- half-Heusler ZnLiN: PET-OMat-S+D3(BJ) (machine-learned potential) unit cell volume (12 atoms) 114.3 Å³
- Cu4(SO4)Se (P-1): r2SCAN+rVV10 conventional cell volume 1005 Å³, number of formula units Z 8